Calculated properties

| crystal | space group | theory | remark | result |
|---|---|---|---|---|
| hcp Sr | - | PBEsol | - | cell volume (2 atoms) 104.7 Å³; volume per atom 52.35 Å³ |
| orthorhombic HfMoSi$_2$ | Pbam, no. 55 | r2SCAN | - | cell volume V 764.2 Å³; number of formula units Z 12 |
| monoclinic InAlTe$_3$ | Cc, no. 9 | HSEsol | - | unit cell volume (20 atoms) 662.4 Å³ |
| orthorhombic TiWAl | Cmcm, no. 63 | PET-OMat-S (machine-learned potential) | - | cell volume (12 atoms) 189.9 Å³ |
| orthorhombic Cu$_3$InO$_6$ | Cmmm, no. 65 | r²SCAN+U | - | unit cell volume (20 atoms) 208.2 Å³ |
| orthorhombic WAl$_2$ | Cmmm, no. 65 | AM05 | - | volume of the conventional unit cell (Z = 4) 178.7 Å³ |
| trigonal Zn$_3$SiS | P3m1, no. 156 | revPBE | - | unit cell volume 101.0 Å³; number of atoms in the cell 5 |
| tetragonal Ti$_2$WRu | P4/mmm, no. 123 | r²SCAN+SOC | - | conventional cell volume (4 atoms) 60.51 Å³ |
| orthorhombic TiZn | Pmma, no. 51 | r2SCAN | - | cell volume V 61.92 Å³; number of atoms in the cell 4 |
| monoclinic Ga$_6$P$_4$SbAs | Cm, no. 8 | PBEsol | - | volume of the conventional unit cell (24 atoms) 521.4 Å³ |
| hexagonal CaPtGe | P6$_3$/mmc, no. 194 | PBEsol | - | volume of the conventional unit cell (Z = 2) 122.5 Å³ |
| BaSrSb | Imm2 | MACE-MPA-0 (machine-learned potential) | - | unit cell volume (12 atoms) 488.2 Å³; volume per atom 40.68 Å³ |
| monoclinic MoSe$_2$ | C2/m, no. 12 | r²SCAN+rVV10 | - | unit cell volume 253.1 Å³; number of atoms in the cell 12 |
| rhombohedral SrAl$_2$P$_2$ | R-3m, no. 166 | PBEsol+D3(BJ) | - | unit cell volume (hexagonal axes, Z = 3) 328.0 Å³; volume per atom 21.87 Å³ |
| monoclinic InAg$_4$Sn | C2/m, no. 12 | GAM | doubtful: it relaxed to a cell whose proportions differ from the given one's by over 8% | cell volume V 251.4 Å³; number of formula units Z 2 |
| tetragonal RbBr$_3$ | P4/mmm, no. 123 | r²SCAN+rVV10 | - | volume of the conventional unit cell (4 atoms) 162.2 Å³; volume per atom 40.56 Å³ |
| Ti2Cr | Cmcm | vdW-DF3-opt1 | - | cell volume V 175.2 Å³; number of formula units Z 4 |
| AuLi3N6 | P3m1, #156 | r2SCAN | - | volume of the unit cell (Z = 1) 121.3 Å³; volume per atom 12.13 Å³ |
| In2GaP3 | Imm2 | MACE-MPA-0+D3(BJ) (machine-learned potential) | - | unit cell volume 288.2 Å³; number of atoms in the cell 12 |
| monoclinic Sr$_4$AsPClBr | P2/m, no. 10 | HSE06 | - | volume of the conventional unit cell (8 atoms) 254.8 Å³ |
| cubic Ba$_3$PtN | Pm-3m, no. 221 | PBEsol | - | unit-cell volume (Z = 1) 148.1 Å³ |
| rhombohedral BaSr$_4$ | R-3m, no. 166 | AM05 | - | unit cell volume (hexagonal axes) 770.2 Å³; number of formula units Z 3 |
| NaHfS2 | P63/mmc | r2SCAN | - | unit cell volume (Z = 2) 156.4 Å³; volume per atom 19.55 Å³ |
| monoclinic KNaMg$_2$Sn$_4$O$_{10}$F$_2$ | C2/m, no. 12 | HSE06 | - | cell volume (40 atoms) 640.8 Å³ |
| hexagonal LiZnIn | P6$_3$/mmc, no. 194 | r2SCAN | - | conventional cell volume (Z = 2) 111.9 Å³; volume per atom 18.65 Å³ |
| HfO6RuSr2 | I4/m, #87 | SevenNet-0 (machine-learned potential) | - | conventional cell volume (Z = 2) 264.6 Å³ |
| triclinic KInAs | P-1, no. 2 | PET-MAD-S 1.6+D3(BJ) (machine-learned potential) | - | volume of the unit cell 182.3 Å³; number of atoms in the cell 6 |
| cubic CsVN$_2$ | Fd-3m, no. 227 | r²SCAN+rVV10 | - | unit cell volume (Z = 8) 570.6 Å³; volume per atom 17.83 Å³ |
| orthorhombic Mg$_2$Cd$_2$S$_3$Se | Pmm2, no. 25 | PBEsol | - | volume of the unit cell 195.6 Å³; number of formula units Z 1 |
| ilmenite-type MgSnO$_3$ | R-3, no. 148 | rigid-ion Morse (force field) | - | cell volume (hexagonal axes) 343.6 Å³; number of atoms in the cell 30; volume per atom 11.45 Å³ |
| tetragonal LaNb$_2$Os$_2$ | I4/mmm, no. 139 | r2SCAN | - | unit-cell volume 211.1 Å³; number of atoms in the cell 10 |
| rhombohedral InGa$_4$P$_4$Sb | R3m, no. 160 | r2SCAN | - | unit cell volume (hexagonal axes) 688.3 Å³; number of formula units Z 3 |